Cs3Y2ThS6 (No. 12) by r2SCAN+rVV10 → interband imaginary permittivity ε″ at 0.5 eV 0.31, interband imaginary permittivity ε″ at 0.75 eV 0.26, interband imaginary permittivity ε″ at 1 eV 0.63, interband imaginary permittivity ε″ at 1.25 eV 0.91, interband imaginary permittivity ε″ at 1.5 eV 1.2, interband imaginary permittivity ε″ at 2 eV 0.41
CaNiPt2Al2 (No. 65) by PBEsol → isotropic aggregate VP 5.129 km s⁻¹, transverse sound velocity vt of the polycrystalline aggregate 2.911 km s⁻¹, θD from the mean sound velocity 379.2 K
La2BiO5 (No. 14), electrons in the conduction band by r2SCAN with spin–orbit coupling (remark: The undoped crystal's own electrons and holes change the coefficient by 10 μV/K or more up to 10²⁰ per cm³ at 300 K, up to 10²⁰ at 600 K and up to 10²¹ at 900 K, and the second set's often at heavier doping and lower temperature too. Those values hang on the gap, and on giving electrons and holes the same relaxation time. r2SCAN usually makes a gap too narrow. HSE06 gives these bands a gap of 0.11 eV) → thermopower at 900 K for a doping level of 1e+18 cm⁻³ -2 uV/K, thermopower at 900 K for a doping level of 1e+19 cm⁻³ -4 uV/K, thermopower at 900 K for a doping level of 1e+20 cm⁻³ -18 uV/K, thermopower at 900 K for a doping level of 1e+21 cm⁻³ -67 uV/K
Ba2Ag(PO4)2 (C2/m) by r2SCAN → C44 12.9 GPa, C55 26.1 GPa, C66 23.2 GPa, C15 1.0 GPa, C25 5.8 GPa, C35 -9.4 GPa
K2Fe2O(BO3)2 (P321) by r2SCAN+U → Vzz at the B nucleus 2.62 ×10²¹ V/m², ηQ(B) 0.01, B quadrupolar coupling constant CQ (absolute value) 2.57 MHz, highest ν_NQR(B) 1.28 MHz
LiCoGe (No. 129) by r2SCAN → ρλ along the worst axis 45.6 ×10⁻¹⁶ Ω m²
LiBaB3S6 (No. 9) by r2SCAN (remark: signs depend on the cell's orientation) → r62 (ionic) -0.62 pm/V, r21 (ionic) -0.50 pm/V, r11 (ionic) 0.15 pm/V, r42 (ionic) 0.10 pm/V, r33 (ionic) -0.17 pm/V, r23 (ionic) 0.29 pm/V
Cr5Al8 (No. 160), aluminum-site germanium (GeAl) (next to 9 Al and 3 Cr), 1-in-16 replacement by r2SCAN (remark: doubtful) → mean density of states in a window of roughly ±0.4 eV centred on EF 0.488 states/eV per atom, spin polarisation in the vicinity of the Fermi level -14.99 %, total spin magnetic moment of the cell 8.768 Bohr magnetons, largest on-site spin moment 2.833 Bohr magnetons